Simulation summary

At the Boltzmann equation in r2SCAN+rVV10 level, the Cs-Au compound CsAu (Fm-3m) (temperature: 300) shows a mean relative spectral width of the phonon modes at 300 K from Boltzmann transport theory at the r²SCAN level of 6.80 %.
At the Boltzmann equation in r2SCAN level, magnesium nickel oxide (Mg2NiO3) (P-3m1) (temperature: 300) shows a mean relative spectral width of the phonon modes at 300 K from Boltzmann transport theory at the r²SCAN level of 0.96 % and a relative coherence contribution to the lattice thermal conductivity at 300 K (BTE, r2SCAN) of 1.48 %.
According to Boltzmann equation in r2SCAN+rVV10, SbAsTe3 (R3m) (temperature: 300) has a mean relative spectral width of the phonon modes at 300 K from Boltzmann transport theory at the r²SCAN level of 12.90 %.
At the Boltzmann equation in r2SCAN level, GdSbSiO6 (P312) (temperature: 300) shows a mean relative spectral width of the phonon modes at 300 K from Boltzmann transport theory at the r²SCAN level of 0.94 % and a relative coherence contribution to the lattice thermal conductivity at 300 K (BTE, r2SCAN) of 1.55 %.
At the Boltzmann equation in r2SCAN+rVV10 level, terbium manganese vanadium oxide (Tb2MnVO8) (I-4m2) (temperature: 300) shows a mean relative spectral width of the phonon modes at 300 K from Boltzmann transport theory at the r²SCAN level of 2.08 % and a relative coherence contribution to the lattice thermal conductivity at 300 K (BTE, r2SCAN) of 3.91 %.
According to Boltzmann equation in r2SCAN, iron gallium nitride (Fe2Ga3N5) (Cmc2_1) (temperature: 300) has a mean relative spectral width of the phonon modes at 300 K from Boltzmann transport theory at the r²SCAN level of 0.26 % and a relative coherence contribution to the lattice thermal conductivity at 300 K (BTE, r2SCAN) of 0.48 %.